DFT results

Hf0.75Sc0.25Ge2 (Cmcm), random alloy; DFT (r2SCAN); mixing energy per atom (ΔE$_{mix}$): -16.8 meV atom⁻¹; interaction parameter Ω: -0.269 eV per shared site; ρ: 8.99 g/cm³; excess volume over the linear Vegard interpolation between end members: -0.4 %
(Co$_{0.75}$Ru$_{0.25}$)$_2$MnSn (Fm-3m, #225), random substitutional alloy; DFT (r2SCAN); mixing energy per atom (ΔE$_{mix}$): 21.4 meV atom⁻¹; interaction parameter Ω: 0.228 eV per shared site; spin magnetisation per atom: 1.20 μB/atom; ρ: 9.45 g/cm³; excess volume over the linear Vegard interpolation between end members: 1.0 %
Sr2V0.267Fe0.733O4 (I4/mmm), random alloy; r2SCAN+U; mixing energy per atom (ΔE$_{mix}$): -26.1 meV atom⁻¹; interaction parameter Ω: -0.933 eV per shared site; spin magnetisation per atom: 0.46 μB/atom; ρ: 5.23 g/cm³; excess volume over the linear Vegard interpolation between end members: 0.7 %
AgIn(Te$_{0.1}$Se$_{0.9}$)$_2$ (I-42d, #122), random substitutional alloy; r2SCAN+rVV10; mixing energy per atom (ΔE$_{mix}$): 3.2 meV atom⁻¹; interaction parameter Ω: 0.070 eV per shared site; ρ: 5.76 g/cm³; excess volume over the linear Vegard interpolation between end members: -0.1 %
Mn$_{0.25}$Y$_{0.75}$CoGe (Pnma, #62), random substitutional alloy; DFT (r2SCAN) (remark: One of its two starts of the spins gave no result, and may have been far lower, so its energies are only upper limits); mixing energy per atom (ΔE$_{mix}$): 43.4 meV atom⁻¹; interaction parameter Ω: 0.695 eV per shared site; ρ: 6.99 g/cm³; excess volume over the linear Vegard interpolation between end members: 1.5 %
Sr0.969Cr0.031O (Fm-3m), random alloy; DFT (r2SCAN); mixing energy per atom (ΔE$_{mix}$): 17.1 meV atom⁻¹; interaction parameter Ω: 1.132 eV per shared site; spin magnetisation per atom: 0.06 μB/atom; ρ: 5.01 g/cm³; excess volume over the linear Vegard interpolation between end members: 0.5 %
Ta$_{0.75}$V$_{2.25}$B$_2$ (P4/mbm, #127), random substitutional alloy; DFT (r2SCAN); mixing energy per atom (ΔE$_{mix}$): 50.1 meV atom⁻¹; interaction parameter Ω: 0.445 eV per shared site; ρ: 8.57 g/cm³; excess volume over the linear Vegard interpolation between end members: 1.1 %
W$_{0.641}$Te$_{0.359}$S$_2$ (R3m, #160), random substitutional alloy; r2SCAN+rVV10 (remark: The cell didn't keep the structure that is given, since its atoms moved up to 0.9 Å from their sites, so its values are those of a distorted form); mixing energy per atom (ΔE$_{mix}$): 126.9 meV atom⁻¹; interaction parameter Ω: 1.655 eV per shared site; ρ: 6.02 g/cm³; excess volume over the linear Vegard interpolation between end members: 4.0 %
Hf0.75Cr0.25O2 (P21/c), random alloy; DFT (r2SCAN); mixing energy per atom (ΔE$_{mix}$): 50.8 meV atom⁻¹; interaction parameter Ω: 0.812 eV per shared site; ρ: 9.07 g/cm³
CaRu0.5Rh0.5O3 (Pnma), random alloy; DFT (r2SCAN); mixing energy per atom (ΔE$_{mix}$): -24.5 meV atom⁻¹; interaction parameter Ω: -0.490 eV per shared site; spin magnetisation per atom: 0.30 μB/atom; ρ: 5.57 g/cm³; excess volume over the linear Vegard interpolation between end members: 0.3 %
Cr1.5Ta1.5B4 (Immm), random alloy; DFT (r2SCAN); mixing energy per atom (ΔE$_{mix}$): 60.9 meV atom⁻¹; interaction parameter Ω: 0.568 eV per shared site; ρ: 9.89 g/cm³; excess volume over the linear Vegard interpolation between end members: 2.3 %
Ba$_4$GeAs$_3$P (P-43n, #218), random substitutional alloy; r2SCAN+rVV10; mixing energy per atom (ΔE$_{mix}$): 1.6 meV atom⁻¹; interaction parameter Ω: 0.019 eV per shared site; ρ: 4.93 g/cm³; excess volume over the linear Vegard interpolation between end members: 0.0 %
Nb$_{0.75}$V$_{0.25}$As$_2$ (C2/m, #12), random substitutional alloy; DFT (r2SCAN); mixing energy per atom (ΔE$_{mix}$): 14.1 meV atom⁻¹; interaction parameter Ω: 0.226 eV per shared site; ρ: 7.26 g/cm³; excess volume over the linear Vegard interpolation between end members: 0.3 %
LuV$_{0.25}$Cr$_{0.75}$O$_3$ (Pnma, #62), random substitutional alloy; r2SCAN+U; mixing energy per atom (ΔE$_{mix}$): 1.8 meV atom⁻¹; interaction parameter Ω: 0.049 eV per shared site; spin magnetisation per atom: 0.00 μB/atom; ρ: 8.52 g/cm³; excess volume over the linear Vegard interpolation between end members: -0.1 %
NiW0.125Mo0.875O4 (P2/c), random alloy; r2SCAN+U; mixing energy per atom (ΔE$_{mix}$): -0.1 meV atom⁻¹; interaction parameter Ω: -0.006 eV per shared site; spin magnetisation per atom: 0.00 μB/atom; ρ: 5.98 g/cm³; excess volume over the linear Vegard interpolation between end members: -0.1 %
SrZr0.625Hf0.375O3 (Pnma), random alloy; DFT (r2SCAN); mixing energy per atom (ΔE$_{mix}$): 0.2 meV atom⁻¹; interaction parameter Ω: 0.005 eV per shared site; ρ: 6.25 g/cm³; excess volume over the linear Vegard interpolation between end members: 0.0 %
Sc$_{0.5}$Mg$_{0.5}$S (Fm-3m, #225), random substitutional alloy; DFT (r2SCAN); mixing energy per atom (ΔE$_{mix}$): 50.3 meV atom⁻¹; interaction parameter Ω: 0.403 eV per shared site; ρ: 3.13 g/cm³; excess volume over the linear Vegard interpolation between end members: 0.4 %
FeCo$_{0.5}$Si$_{0.5}$ (Pm-3m, #221), random substitutional alloy; DFT (r2SCAN); mixing energy per atom (ΔE$_{mix}$): 121.2 meV atom⁻¹; interaction parameter Ω: 0.970 eV per shared site; spin magnetisation per atom: 1.50 μB/atom; ρ: 7.41 g/cm³; excess volume over the linear Vegard interpolation between end members: 3.4 %
CaAuZn (Imma), random alloy; DFT (r2SCAN); mixing energy per atom (ΔE$_{mix}$): -66.2 meV atom⁻¹; interaction parameter Ω: -0.397 eV per shared site; ρ: 7.83 g/cm³; excess volume over the linear Vegard interpolation between end members: -0.6 %
Pt(Se$_{0.243}$S$_{0.757}$)$_2$ (P-3m1, #164), random substitutional alloy; r2SCAN+rVV10; mixing energy per atom (ΔE$_{mix}$): 6.0 meV atom⁻¹; interaction parameter Ω: 0.049 eV per shared site; ρ: 8.04 g/cm³; excess volume over the linear Vegard interpolation between end members: 0.8 %
(Bi$_{0.875}$Fe$_{0.125}$)$_2$S$_3$ (P1, #1), random substitutional alloy; r2SCAN+rVV10 (remark: The cell didn't keep the structure that is given, since its atoms moved up to 1.2 Å from their sites, so its values are those of a distorted form); mixing energy per atom (ΔE$_{mix}$): 40.9 meV atom⁻¹; interaction parameter Ω: 0.935 eV per shared site; ρ: 6.12 g/cm³; excess volume over the linear Vegard interpolation between end members: 5.4 %
ZnSn(Sb$_{0.375}$As$_{0.625}$)$_2$ (I-42d, #122), random substitutional alloy; r2SCAN+rVV10; mixing energy per atom (ΔE$_{mix}$): 18.2 meV atom⁻¹; interaction parameter Ω: 0.156 eV per shared site; ρ: 5.64 g/cm³; excess volume over the linear Vegard interpolation between end members: 0.0 %
W$_{0.75}$Hf$_{0.25}$Se$_2$ (P6$_3$/mmc, #194), random substitutional alloy; r2SCAN+rVV10; mixing energy per atom (ΔE$_{mix}$): 65.4 meV atom⁻¹; interaction parameter Ω: 1.046 eV per shared site; spin magnetisation per atom: 0.00 μB/atom; ρ: 8.72 g/cm³; excess volume over the linear Vegard interpolation between end members: -0.8 %
Cu2.667Ag0.333PSe4 (Pmn21), random alloy; DFT (r2SCAN); mixing energy per atom (ΔE$_{mix}$): 7.7 meV atom⁻¹; interaction parameter Ω: 0.208 eV per shared site; ρ: 5.49 g/cm³; excess volume over the linear Vegard interpolation between end members: 0.2 %